zinc orthostannate (001) (Imma) [spinel (100)]/zinc tin arsenide (101) (I-42d) interface by r2SCAN+rVV10 => work per unit area to separate the interface into two free surfaces 0.964 J m-2, d_min (film–substrate) 1.85 Å
Nb2B3(010) (Cmcm)/KLaO2(10-11) (R-3m) interface, lattice match 2 by r2SCAN+rVV10 (remark: this method failed a lab check: work of separation) => work per unit area to separate the interface into two free surfaces 1.33 J m-2
zinc silicon arsenide (110) (I-42d)/SiGe(110) (F-43m) interface by r2SCAN+rVV10 => reversible work per unit area to separate the interface into two free surfaces 2.35 J m-2, closest approach of atoms across the junction 2.36 Å
P3112 V6C5(0001) on P4/mmm TiAl(101) by r2SCAN+rVV10 => work per unit area to separate the interface into two free surfaces 5.37 J m-2, d_min (film–substrate) 2.00 Å, work function of V6C5 minus that of TiAl 1.15 eV
CaIn2P2(10-12) (P63/mmc)/yttrium sulfide (10-1) (P21/m) interface by r2SCAN+rVV10 => work per unit area to separate the interface into two free surfaces 1.11 J m-2, d_min (film–substrate) 2.69 Å, interface dipole potential step ΔV 0.54 eV
BaNb4O6(001) (P4/mmm)/Ni3Sn4(001) (C2/m) interface by r2SCAN+rVV10 => work per unit area to separate the interface into two free surfaces 1.19 J m-2, d_min (film–substrate) 2.13 Å, work function of BaNb4O6 minus that of Ni3Sn4 -1.65 eV
Hf5Te4(110) (I4/m)/indium(110) (I4/mmm) interface by r2SCAN+rVV10 => work per unit area to separate the interface into two free surfaces 1.03 J m-2, d_min (film–substrate) 3.01 Å, work function of Hf5Te4 minus that of In -0.646 eV
tantalum(100) (Im-3m)/indium(001) (I4/mmm) interface by r2SCAN+rVV10 => work per unit area to separate the interface into two free surfaces 2.95 J m-2, d_min (film–substrate) 2.98 Å, work function of Ta minus that of In 0.02 eV
niobium-germanium(110) (Pm-3n)/Y5Ge3(10-10) (P63/mcm) interface by r2SCAN+rVV10 => work per unit area to separate the interface into two free surfaces 3.03 J m-2, d_min (film–substrate) 2.50 Å, work function of Nb3Ge minus that of Y5Ge3 -0.587 eV
zirconia(100) (P42/nmc)/tin monoxide (001) (P4/nmm) interface by r2SCAN+rVV10 => work per unit area to separate the interface into two free surfaces 0.43 J m-2, d_min (film–substrate) 3.24 Å, interface dipole potential step ΔV 0.07 eV
R-3m PdCoO2(0001) on P-4m2 Si3Ge(210) [diamond structure (310)] by r2SCAN+rVV10 (remark: this method failed a lab check: work of separation) => work per unit area to separate the interface into two free surfaces 4.14 J m-2
silver(111) (Fm-3m)/niobium diboride (10-11) (P6/mmm) interface by r2SCAN+rVV10 => work per unit area to separate the interface into two free surfaces 2.04 J m-2, d_min (film–substrate) 2.29 Å, work function of Ag minus that of NbB2 0.0502 eV